We ran r²SCAN on Hf1 O7 Si2 Tl2 (P2₁/m, no. 11) and found that its calculated band gap is 4.26 eV.
We ran HSE06 on H6 Na2 Pd1 (Fm3̄m, no. 225) (+2% uniaxial strain along [001]) and found that its calculated smallest direct gap is 4.638 eV.
We ran rVV10 on Ti3S2Se4 (P3m1) and found that its lowest optical phonon at the zone centre (negative if imaginary) is 24.89 cm⁻¹.
When Ba1 Cl2 Eu1 F2 (P4mm, no. 99) is calculated with r²SCAN, the mean electron mass is 0.59 electron masses.
We ran r²SCAN on Hf1 Li2 Pd2 (I4/mmm, no. 139) and found that its colour CIELAB (L*) is 77, its colour CIELAB (a*) is 0.00, its colour CIELAB (b*) is 19 and its colour CIELAB (C*) is 19.
We ran r2SCAN with HSE06 band edges on interstitial As in B-Ta2O5 (C2/c) (in the growth that favours it most) (remark: further charges may be stable) and found that its formation energy with Fermi level at valence band top (charge -1) is 8.65 eV, its formation energy with Fermi level at valence band top (charge -2) is 13.48 eV and its formation energy with Fermi level at valence band top (charge -3) is 18.39 eV.
When Pt2SeS (Fmmm) (-2.25% uniaxial strain along [100], other dimensions held) is calculated with HSE06, the lowest optical phonon at the zone centre (negative if imaginary) is 81.58 cm⁻¹.
When Nb7 Pt1 (I4/mmm, no. 139) (on the lattice of V7Pt) is calculated with r²SCAN (remark: without LO-TO splitting), the top optical phonon is 352 cm⁻¹.
We ran r²SCAN on Cr2Ni9Rh (P4/mmm) and found that its site moments (Cr) is 2.70 μB and its site moments (Rh) is 0.98 μB.
We ran GGA-PBEsol on gallium orthotantalate (GaTaO₄) (I4₁/a, no. 88) and found that its shear modulus is 89.1 GPa and its Young's modulus is 239 GPa.
When Au2 Ba2 H6 Hg1 (C2/m, no. 12) is calculated with r²SCAN, the mean electron mass is 0.48 electron masses.
When ordered IrGe₀.₇₅Si₀.₂₅ (Pm, no. 6) is calculated with r²SCAN (remark: metallic, and in good metals electrons carry most of the heat), the bulk over shear modulus is 2.70, the longitudinal sound speed is 4.56 km/s, the transverse sound speed is 2.27 km/s, the mean sound speed is 2.55 km/s, the Debye temperature is 306 K and the minimum lattice thermal conductivity is 0.82 W/(m K).
When electrons in In3GaO6 (R-3) is calculated with HSE06 with spin–orbit coupling, the Seebeck coefficient at 600 K (doping 1e+18 per cm³) is -394 μV/K, the Seebeck coefficient at 600 K (doping 1e+19 per cm³) is -205 μV/K and the Seebeck coefficient at 600 K (doping 1e+20 per cm³) is -66 μV/K.
We ran r²SCAN on Cu1 F8 Sr1 Zn2 (Cmmm, no. 65) and found that its magnetisation is 0.073 T.
When V4Mo (R-3m) is calculated with r²SCAN, the reflectance (450 nm) is 54 %, the reflectance (550 nm) is 57 %, the reflectance (633 nm) is 58 % and the reflectance (650 nm) is 58 %.
We ran r²SCAN on La3 Pd2 Rh2 Sn4 (Immm, no. 71) and found that its plasma frequency is 2.78 eV, its rms Fermi velocity is 3.79 ×10⁵ m/s, its resistivity times mean free path is 25.5 ×10⁻¹⁶ Ω m², its lowest plasma frequency is 2.42 eV, its highest plasma frequency is 3.32 eV and its resistivity times mean free path along best axis is 17.1 ×10⁻¹⁶ Ω m².
When Dy1 N3 O9 (P2₁/c, no. 14) is calculated with r2SCAN+rVV10, the hole mass (along c) is 8.1 m_e, the hole mass (along b) is 12 m_e and the hole mass (normal to the bc plane) is 35 m_e.
We ran r²SCAN on Mg2HfZn6 (Immm) and found that its states at the Fermi level per eV per atom of its element (Hf 5d) is 1.13 and its states at the Fermi level per eV per atom of its element (Zn 3d) is 0.009.
We ran BLYP on Al1 Co10 Ti1 (Imm2, no. 44) (remark: doubtful) and found that its density of states within about 0.4 eV of the Fermi level is 1.203 states/eV per atom, its spin polarisation near the Fermi level is -51.46 % and its largest spin moment on one atom is 1.270 μB.
When Ba1 F3 (Pmmn, no. 59) is calculated with r2SCAN with spin–orbit coupling, the magnetic anisotropy constant is 0.036 MJ/m³ and the magnetic anisotropy energy is 0.0074 meV per magnetic atom.
When B2 Fe1 Mn3 (Fmm2, no. 42) is calculated with PET-OMat-S (machine-learned potential), the bulk modulus is 213 GPa.
When Se2 Sn1 Zr1 (R3̄m, no. 166) is calculated with r2SCAN+rVV10, the states at the Fermi level per eV per atom of its element (Zr 4d) is 1.01, the states at the Fermi level per eV per atom of its element (Sn 5s) is 0.066, the states at the Fermi level per eV per atom of its element (Sn 5p) is 0.56 and the states at the Fermi level per eV per atom of its element (Se 4p) is 0.11.
When a Fe_Ga-S_O pair in beta-gallia (C2/m, no. 12) is calculated with r²SCAN (remark: Fe_Ga–S_O(+5) may not be converged; Fe_Ga–S_O(+4) may not be converged; the host may rearrange around Fe_Ga–S_O(+5)), the transition level above valence band (+5/+4) is -0.37 eV.
We ran r²SCAN on NiZn7 (Fm-3m) and found that its mean Bader charge (Ni) is -0.26 e and its mean Bader charge (Zn) is 0.04 e.
We ran r²SCAN on Cu1 Hf4 Si3 (Pmm2, no. 25) and found that its elastic constant (C44) is 82.4 GPa, its elastic constant (C55) is 93.3 GPa and its elastic constant (C66) is 153 GPa.
Measurements on HfN (cubic, Fm-3m) find a formation enthalpy of -88.24 kcal/mol. We ran rVV10 on hafnium mononitride (HfN) (P6₃/mmc, no. 194) and found that its energy of formation is -1.75 eV per atom.
We ran r2SCAN+rVV10 on Au2 Sb3 (R3̄m, no. 166) and found that its reflectance (450 nm) is 84 %, its reflectance (550 nm) is 85 %, its reflectance (633 nm) is 85 % and its reflectance (650 nm) is 85 %.
We ran r2SCAN+U on Ba1 Co3 Ni1 O8 (R3̄m, no. 166) and found that its effective density of valence states at 300 K is 2.7e+19 per cm³, its distance to the next valence band of its spin is 0.71 eV and its distance to the valence top of the other spin is 1.08 eV.
We ran r²SCAN on C2 Pd1 Rb2 (P3̄m1, no. 164) and found that its bulk modulus is 34 GPa.
When Au2 Bi1 Ga2 (I4/mmm, no. 139) is calculated with r²SCAN, the volume is 20.3 Å³ per atom.
We ran r2SCAN+rVV10 on Co1 Mn1 Sn1 Ti1 (F4̄3m, no. 216) and found that its energy of formation is -0.20 eV per atom.
We ran r2SCAN with HSE06 band edges on the point defect Va_Al in aluminium tetraoxycarbide (Al₄CO₄) (Cmc2₁, no. 36) (site 8b at 0.23 0.34 0.79, in the growth that favours it most) (remark: further charges may be stable) and found that its formation energy with Fermi level at valence band top (charge -3) is 18.65 eV.